{"compound": "tetragonal Ni2Pt6Al", "space_group": "P4_2/mnm, no. 136", "method": "r²SCAN + SOC", "magnetic hardness parameter": 4.95, "upper bound on (BH)_max [kJ/m³]": 10, "μ₀M_spin [T]": 0.23}
{"compound": "2Ha-tantalum diselenide", "method": "r²SCAN+D4", "energy barrier for interlayer sliding [meV/Å²]": 1.28, "barrier height for layer gliding (at the higher-barrier gap where there are two) [meV/Å²]": 1.28}
{"compound": "Mg3Sb2 (0001) (P-3m1)/WSe2 (0001) (P6_3/mmc) junction", "method": "r²SCAN+rVV10 with HSE06 band edges", "valence band offset ΔE_v (positive if lower in WSe2) [eV]": 1.35, "conduction band offset ΔE_c (positive if lower in WSe2) [eV]": 0.453}
{"compound": "tetragonal TiPd5Al", "space_group": "P4/mmm, no. 123", "method": "r2SCAN", "average volume per atom [Å3/atom]": 15.3}
{"compound": "orthorhombic Hf4C2Sb", "space_group": "Cmcm, no. 63", "method": "r2SCAN", "mean interband ε″ (800–2500 nm)": 29}
{"compound": "tetragonal Ga7PSb6", "space_group": "I-4m2, no. 119", "method": "HSEsol", "computed band gap E_g [eV]": 0.72}
{"compound": "rhombohedral TlSmSe2", "space_group": "R-3m, no. 166", "system": "electrons", "method": "r²SCAN + SOC", "thermopower at 600 K for a doping level of 1e+18 cm⁻³ [μV/K]": -708, "thermopower at 600 K for a doping level of 1e+19 cm⁻³ [μV/K]": -509, "thermopower at 600 K for a doping level of 1e+20 cm⁻³ [μV/K]": -312, "thermopower at 600 K for a doping level of 1e+21 cm⁻³ [μV/K]": -124}
{"compound": "rhombohedral Ho6WO12", "space_group": "R-3, no. 148", "system": "temperature: 600 K", "method": "r2SCAN", "κ_L along a in a single 100 nm grain [W m⁻¹ K⁻¹]": 1.8, "lattice thermal conductivity along the b axis within a single 100 nm grain [W m⁻¹ K⁻¹]": 1.8, "single-grain lattice thermal conductivity κ_l (c axis, 100 nm grain) [W m⁻¹ K⁻¹]": 2.2}
{"compound": "monoclinic KHC2O4 (potassium hydrogen oxalate)", "space_group": "P2_1/c, no. 14", "method": "r²SCAN+rVV10", "electron band mass [m0]": 2.20}
{"compound": "hR3-calcium disilicide", "system": "neutral vacancy on the silicon sublattice (V_Si), Si-rich chemical potentials", "method": "r2SCAN", "formation energy before geometry optimization [eV]": 2.75}
{"compound": "monoclinic Ba2NdBiO6", "space_group": "C2/m, no. 12", "system": "holes", "method": "HSE06", "maximum PF/τ at 300 K [×10¹⁰ W/(m K² s)]": 37, "maximum PF/τ at 600 K [×10¹⁰ W/(m K² s)]": 56, "maximum PF/τ at 900 K [×10¹⁰ W/(m K² s)]": 65}
{"compound": "tetragonal FeIn(AsO4)2", "space_group": "I-4m2, no. 119", "method": "r²SCAN+U", "specific heat at constant volume at 298 K [kJ/(kg K)]": 0.491}
{"compound": "trigonal InAl2NAs2", "space_group": "P3m1, no. 156", "method": "PET-OMat-S (machine-learned potential)", "wavenumber of the lowest-lying optical phonon at the Brillouin zone centre (negative if imaginary) [cm^-1]": 53.10}
{"compound": "CrIr3", "space_group": "Pm-3m", "system": "+0.75% uniaxial strain along [111]", "method": "PET-OMat-S (machine-learned potential)", "elastic strain energy [meV per atom]": 1.430, "uniaxial tensile stress (negative in compression) [GPa]": 4.371}
{"compound": "tetragonal SrAg2P4O12", "space_group": "P4/nbm, no. 125", "method": "r2SCAN", "bulk-to-shear modulus ratio": 2.55, "longitudinal sound velocity [km s⁻¹]": 5.35, "transverse wave speed c_T [km s⁻¹]": 2.71, "average acoustic velocity [km s⁻¹]": 3.04, "θ_D [K]": 383, "minimum phonon thermal conductivity [W m⁻¹ K⁻¹]": 1.1}
{"compound": "tetragonal ordered Cd0.5Mg0.5S0.5Te0.5", "space_group": "I-4m2, no. 119", "method": "HSE06", "remark": "doubtful: it includes the strain energy of another functional's geometry", "formation energy from the elements [eV per atom]": -0.80}
{"compound": "tetragonal Sc2PdCu2", "space_group": "I4/mmm, no. 139", "system": "(101) face, 9.6 Å slab", "method": "LDA", "computed band gap E_g [eV]": 0.00}
{"compound": "trigonal Ag2Cu", "space_group": "P-3m1, no. 164", "system": "lithium atom occupying a silver lattice site (Li_Ag) (site 1 of 3), 1 of 24 replaced", "method": "r²SCAN+SOC", "remark": "doubtful: it includes the strain energy of another functional's geometry", "ΔE_sub [eV]": -0.51}
{"compound": "NbV3Cr4", "space_group": "P4/mmm", "method": "r2SCAN", "mean interband ε″ (800–2500 nm)": 17}
{"compound": "monoclinic AuZn5", "space_group": "Cm, no. 8", "method": "r2SCAN", "reflectance at 450 nm [%]": 76, "reflectance at 550 nm [%]": 72, "reflectance at 633 nm [%]": 71, "reflectance at 650 nm [%]": 71}
{"compound": "InGaSe3", "space_group": "R3m", "method": "r²SCAN+D3(BJ)", "formation energy from the elements [eV per atom]": -0.68}
{"compound": "R-3m RbYS2(10-14) on P212121 Ag2SiO3(011)", "method": "r²SCAN+rVV10", "work of separation [J/m2]": 1.25, "shortest interatomic distance across the interface [angstrom]": 2.25, "interfacial dipole energy [eV]": -0.840}
{"compound": "Tb–4H-SiC (0001) interface", "method": "r2SCAN", "interfacial energy per unit area (γ_int) [J/m2]": 0.93}
{"compound": "GaSb (110) (F-43m)/Ga2AsP (112) (P-4m2) [zincblende (110)] junction", "method": "r²SCAN+rVV10 with HSE06 band edges", "valence band offset ΔE_v (positive if lower in Ga2AsP) [eV]": 0.42, "conduction band offset ΔE_c (positive if lower in Ga2AsP) [eV]": -0.72}